Calculated properties

## tetragonal Zn$_2$SSe (space group No. 115)
r2SCAN-L results
volume of the conventional unit cell: 170.3 Å³
number of atoms in the cell: 8